Computed values

- GaPd3Mg6 (Cmc21): r2SCAN meta-GGA volume of the conventional unit cell (Z = 4) 716.8 Å³
- CuAu3 (P63/mmc): WC volume of the conventional unit cell 128.5 Å³, number of atoms in the cell 8
- Fe2CoNi (P4/mmm): MACE-MPA-0 (machine-learned potential) unit cell volume 46.88 Å³, number of formula units Z 1, volume per atom 11.72 Å³
- TiLi2F6 (P42/mnm): r2SCAN meta-GGA volume of the conventional unit cell (18 atoms) 189.7 Å³
- IrLaSi3 (I4mm): DFT-LDA unit cell volume 175.9 Å³, number of atoms in the cell 10
- Ti2Ge2TeO (P4mm): r2SCAN meta-GGA volume of the conventional unit cell (Z = 1) 99.83 Å³
- ordered W0.5Mo0.5Al3 (P-1): EAM (force field) (remark: doubtful: it relaxed to a cell whose proportions differ from the given one's by over 8%) unit cell volume 134.3 Å³, number of atoms in the cell 8
- HPbSeCl (C2/m): rVV10 volume of the conventional unit cell 400.8 Å³, number of atoms in the cell 16